Calculated properties

HSE06 predicts that O1 S2 Sb2 in Cmc21, #36 has a theoretical energy band gap of 1.07 eV.

r2SCAN predicts that Ca1 F4 La1 Lu1 O2 in P3m1, #156 has a volume of 13.9 A^3/atom.